Simulation summary

| compound | space group | method | largest thickness-shear coupling k² [%] | maximum e31,f of a clamped film [C/m²] | (e31,f²/ε)_max [GPa] |
|---|---|---|---|---|---|
| defect chalcopyrite ZnGa2S4 | I-4 | r²SCAN | 0.5 | 0.15 | 0.3 |